DFT results

r2SCAN gives Al4CoCa2Ge2 (I4/mmm, No. 139) an intrinsic resistivity at 300 K of 34.0 micro-ohm cm.
PBEsol with spin–orbit coupling gives Pt2Ge (I4/mmm) an intrinsic resistivity at 300 K of 7.0 micro-ohm cm.
r2SCAN gives SnCu3 (Pm-3m, No. 221) an intrinsic resistivity at 300 K of 5.7 micro-ohm cm. Measurements on SnCu3 (phase not stated) find a resistivity of 8.93 μΩ cm (298 K).
r2SCAN gives Ni2Ti4As3 (Amm2, No. 38) an intrinsic resistivity at 300 K of 98.8 micro-ohm cm.